DFT results

We ran r2SCAN, harmonic on YMn4C4 (space group I4/m) and found that its most negative vibrational frequency with the r2SCAN meta-GGA (0 if all frequencies are real) is 0 cm^-1, its highest frequency in the r²SCAN phonon dispersion is 751 cm^-1, its r²SCAN mean phonon frequency is 373 cm^-1, its high-to-low edge ratio of the lowest-lying vibrational band gap at the r2SCAN level (1 if no gap opens) is 1.17, its r2SCAN ZPE is 69.4 meV atom⁻¹ and its DFT (r2SCAN) vibrational entropy at T = 298 K is 162.9 J/(mol K).